DFT results

With DFT (PBEsol), we obtain for wurtzite ZnS (space group P63mc) a lowest optical phonon at the zone centre (negative if imaginary) of 69.06 cm⁻¹, a mean linear thermal expansion coefficient at 300 K of 6.463 10⁻⁶/K, a thermal expansion coefficient across the c axis at 300 K of 6.775 10⁻⁶/K, a thermal expansion coefficient along the c axis at 300 K of 5.839 10⁻⁶/K, a mean Grüneisen parameter at 300 K of 0.786 and a heat capacity at constant pressure at 300 K of 45.20 J/(mol K). In experiments on it, the linear thermal expansion coefficient is 6.2 10⁻⁶/K (wurtzite 2H, 298 K, average coefficient). In experiments on ZnS (phase not stated), the heat capacity is 11 cal/(mol K). In experiments on ZnS (zincblende, F-43m), the Grüneisen parameter is -0.14 (low-temperature limit, from thermal expansion).
Calculations on trigonal GaAlCl6 (space group P312) with r2SCAN+rVV10, harmonic, at constant volume yield a harmonic heat capacity at 298 K by r2SCAN of 180.8 J/(mol K).
With harmonic phonons (r2SCAN+U, with PBEsol+U's Born charges), we obtain for triclinic CoVO3 (space group P-1) a ratio of the lowest phonon gap's upper edge to its lower (1 if there is no gap) by r2SCAN+U of 1, a zero-point energy by r2SCAN+U of 68.9 meV per atom, a vibrational entropy at 298 K by r2SCAN+U of 86.0 J/(mol K) and a harmonic heat capacity at 298 K by r2SCAN+U of 94.5 J/(mol K).
Calculations on BaAl2Te4 (space group I422) (element: Ba) with PBEsol, harmonic yield a ratio of the lowest phonon gap's upper edge to its lower (1 if there is no gap) by PBEsol of 1.79, a zero-point energy by PBEsol of 26.1 meV per atom, a vibrational entropy at 298 K by PBEsol of 295.4 J/(mol K), a harmonic heat capacity at 298 K by PBEsol of 165.2 J/(mol K), a mean frequency of Ba's vibrations by PBEsol of 74 cm⁻¹ and a root-mean-square displacement of Ba along one axis at 298 K by PBEsol of 0.135 Å.
Calculations on MnFeBe4 (space group P-3m1) with PET-OMat, quasi-harmonic to first order, at constant pressure (on a structure that the potential relaxed and DFT didn't) yield a heat capacity at constant pressure at 300 K by a learned potential of 106.2 J/(mol K).
With r2SCAN, harmonic, at constant volume, we obtain for cubic Ba2GaSbO6 (space group Fm-3m) (element: Sb) a harmonic heat capacity at 298 K by r2SCAN of 205 J/(mol K).
Calculations on face-centered cubic lead (Pb) with DFT (PBEsol) yield a mean linear thermal expansion coefficient at 300 K of 23.16 10⁻⁶/K, a mean Grüneisen parameter at 300 K of 2.358, a heat capacity at constant pressure at 300 K of 26.41 J/(mol K) and an entropy at 298.15 K of 62.51 J/(mol K). In experiments on Pb (Fm-3m), the linear thermal expansion coefficient is 29.5 10⁻⁶/K (fcc, 283 to 373 K), the Grüneisen parameter is 2.77 (293 K), the heat capacity is 26 J/(mol K) (fcc) and the standard entropy is 64.81 J/(mol K) (298.15 K).
Calculations on CdB2O4 (space group Ama2) with PBEsol, harmonic yield a ratio of the lowest phonon gap's upper edge to its lower (1 if there is no gap) by PBEsol of 1, a zero-point energy by PBEsol of 105.3 meV per atom and a vibrational entropy at 298 K by PBEsol of 91.0 J/(mol K).